Simulation summary

Within r2SCAN meta-GGA, tetragonal HfIr3Ga2 [P4/mmm] is found to have an unscreened plasma frequency of 5.64 eV, a Fermi-surface rms average of v_F of 9.11 ×10⁵ m/s, a λ × ρ_0 of 14.8 ×10⁻¹⁶ Ω m², a minimum unscreened plasma frequency of 5.54 eV, a highest plasma frequency ω_p in any direction of 5.83 eV and a figure of merit ρλ along the optimal transport axis of 14.3 ×10⁻¹⁶ Ω m².
SrMoO4 (101) covered by Ti2AlC (0001) was studied in r²SCAN+rVV10, where its closest atomic contact across the interface equals 1.97 angstrom and its dipole potential step across the interface equals 2.97 eV.